Task: estimate the r²SCANh result for α-Mg.
Answer: orientation-averaged shear modulus G 24.1 GPa, aggregate Young's modulus 60.1 GPa, ν (polycrystalline) 0.249, C11 68.3 GPa, C12 27.6 GPa and C13 21.3 GPa
Experimentally, it has a shear modulus of 17 GPa (approximate engineering value), a Young's modulus of 45 GPa (hexagonal), a Poisson's ratio of 0.28 (hcp, 298 K), a C11 of 58.5 GPa (hcp, single crystal, 298 K), a C12 of 25.7 GPa (single crystal) and a C13 of 21.6 GPa (hexagonal, single crystal).

Q: What does r²SCAN+D4 give for wurtzite AlN [P63mc]?
A: The orientation-averaged shear modulus G is 133 GPa, the aggregate Young's modulus is 331 GPa, the ν (polycrystalline) is 0.242, the C11 is 413 GPa, the C12 is 141 GPa and the C13 is 108 GPa.
Experimentally, it has a shear modulus of 130 GPa, a Young's modulus of 350 GPa (hexagonal, ceramic), a Poisson's ratio of 0.24 (ceramic, 298 K, hot-pressed), a C11 of 411 GPa (wurtzite, single crystal, Brillouin scattering), a C12 of 149 GPa and a C13 of 99 GPa.